Simulation summary

DFT (r2SCAN) run on Sc5Se4S [Immm] finished: colour CIELAB (L*) = 75, colour CIELAB (a*) = 0.00, colour CIELAB (b*) = 66, colour CIELAB (C*) = 66
r2SCAN+rVV10 run on La8As3Se5 [R-3m] finished: colour CIELAB (L*) = 51, colour CIELAB (a*) = -11, colour CIELAB (b*) = -9, colour CIELAB (C*) = 15
DFT (r2SCAN) run on Sc4GeAs2P [P2/m] finished: colour CIELAB (L*) = 67, colour CIELAB (a*) = 0.00, colour CIELAB (b*) = -3, colour CIELAB (C*) = 3
DFT (r2SCAN) run on CaHfNi2Al4 [Amm2] finished: colour CIELAB (L*) = 79, colour CIELAB (a*) = -2, colour CIELAB (b*) = 2, colour CIELAB (C*) = 3
DFT (r2SCAN) run on NiCu4Zn4 [I4/mmm] finished: colour CIELAB (L*) = 85, colour CIELAB (a*) = 2, colour CIELAB (b*) = 13, colour CIELAB (C*) = 14
DFT (r2SCAN) run on BaSrRh2N2 [P-4m2] finished: colour CIELAB (L*) = 66, colour CIELAB (a*) = 19, colour CIELAB (b*) = -7, colour CIELAB (C*) = 20
DFT (r2SCAN) run on TmZnAl [P63/mmc] finished: colour CIELAB (L*) = 73, colour CIELAB (a*) = 9, colour CIELAB (b*) = 9, colour CIELAB (C*) = 13
r2SCAN+rVV10 run on Ba4Zn3 [I4/mmm] finished: colour CIELAB (L*) = 78, colour CIELAB (a*) = 1, colour CIELAB (b*) = -2, colour CIELAB (C*) = 2
r2SCAN+rVV10 run on CaRh4Bi12 [Im-3] finished: colour CIELAB (L*) = 83, colour CIELAB (a*) = -2, colour CIELAB (b*) = 1, colour CIELAB (C*) = 2
DFT (r2SCAN) run on Sc3Mg3In2 [Pm] finished: colour CIELAB (L*) = 80, colour CIELAB (a*) = 0.00, colour CIELAB (b*) = 4, colour CIELAB (C*) = 4
DFT (r2SCAN) run on Ca2Cu3 [Cmce] finished: colour CIELAB (L*) = 83, colour CIELAB (a*) = 3, colour CIELAB (b*) = 10, colour CIELAB (C*) = 11
DFT (r2SCAN) run on Y3PtAl3Si2 [P-62m] finished: colour CIELAB (L*) = 76, colour CIELAB (a*) = -1, colour CIELAB (b*) = 0.00, colour CIELAB (C*) = 1
DFT (r2SCAN) run on SrEuTl2 [P4/mmm] finished: colour CIELAB (L*) = 82, colour CIELAB (a*) = 1, colour CIELAB (b*) = -2, colour CIELAB (C*) = 2
DFT (r2SCAN) run on Mg6CuGa [I4/mmm] finished: colour CIELAB (L*) = 95, colour CIELAB (a*) = 0.00, colour CIELAB (b*) = 0.00, colour CIELAB (C*) = 1
DFT (r2SCAN) run on Y2MgRuC [P4/mmm] finished: colour CIELAB (L*) = 77, colour CIELAB (a*) = 3, colour CIELAB (b*) = 1, colour CIELAB (C*) = 3
r2SCAN+U run on Ba3Fe2GaO9 [P-3m1] finished: colour CIELAB (L*) = 51, colour CIELAB (a*) = 5, colour CIELAB (b*) = -5, colour CIELAB (C*) = 7
DFT (r2SCAN) run on Ru2ZrAl [Fm-3m] finished: colour CIELAB (L*) = 76, colour CIELAB (a*) = -6, colour CIELAB (b*) = 13, colour CIELAB (C*) = 14
r2SCAN+rVV10 run on PtTe2Br [C2/m] finished: colour CIELAB (L*) = 77, colour CIELAB (a*) = -3, colour CIELAB (b*) = -9, colour CIELAB (C*) = 9
DFT (r2SCAN) run on NbCoIrZn [F-43m] finished: colour CIELAB (L*) = 77, colour CIELAB (a*) = 1, colour CIELAB (b*) = -5, colour CIELAB (C*) = 5
DFT (r2SCAN) run on LaScNi2Ga2 [P-3m1] finished: colour CIELAB (L*) = 74, colour CIELAB (a*) = 5, colour CIELAB (b*) = 0.00, colour CIELAB (C*) = 5
r2SCAN+rVV10 run on Co3PtTe8 [C2/m] finished: colour CIELAB (L*) = 79, colour CIELAB (a*) = -4, colour CIELAB (b*) = 5, colour CIELAB (C*) = 6
DFT (r2SCAN) run on HfIrAu [I4mm] finished: colour CIELAB (L*) = 70, colour CIELAB (a*) = 0.00, colour CIELAB (b*) = -3, colour CIELAB (C*) = 3
DFT (r2SCAN) run on CaYZnAl [F-43m] finished: colour CIELAB (L*) = 78, colour CIELAB (a*) = 0.00, colour CIELAB (b*) = -5, colour CIELAB (C*) = 5
DFT (r2SCAN) run on HfZrCoNi [F-43m] finished: colour CIELAB (L*) = 74, colour CIELAB (a*) = 2, colour CIELAB (b*) = 6, colour CIELAB (C*) = 6
DFT (r2SCAN) run on BaPdSi4 [C2/m] finished: colour CIELAB (L*) = 77, colour CIELAB (a*) = 0.00, colour CIELAB (b*) = 0.00, colour CIELAB (C*) = 0.00
r2SCAN+rVV10 run on Y4Bi3Se [Cmmm] finished: colour CIELAB (L*) = 68, colour CIELAB (a*) = 1, colour CIELAB (b*) = -1, colour CIELAB (C*) = 2
DFT (r2SCAN) run on La3Mg2Ag3 [P6_3/mcm] finished: colour CIELAB (L*) = 82, colour CIELAB (a*) = 3, colour CIELAB (b*) = 7, colour CIELAB (C*) = 8
DFT (r2SCAN) run on B19 MoIr finished: colour CIELAB (L*) = 80, colour CIELAB (a*) = -1, colour CIELAB (b*) = -4, colour CIELAB (C*) = 4
DFT (r2SCAN) run on Ta6Mo [I4/mmm] finished: colour CIELAB (L*) = 73, colour CIELAB (a*) = 1, colour CIELAB (b*) = -1, colour CIELAB (C*) = 2
DFT (r2SCAN) run on CrRhAs [P-62m] finished: colour CIELAB (L*) = 76, colour CIELAB (a*) = -1, colour CIELAB (b*) = 3, colour CIELAB (C*) = 3
DFT (r2SCAN) run on Pt8InGa2 [C2/m] finished: colour CIELAB (L*) = 81, colour CIELAB (a*) = 0.00, colour CIELAB (b*) = 5, colour CIELAB (C*) = 5
DFT (r2SCAN) run on Zr5AgSb3 [P63/mcm] finished: colour CIELAB (L*) = 76, colour CIELAB (a*) = 1, colour CIELAB (b*) = 8, colour CIELAB (C*) = 8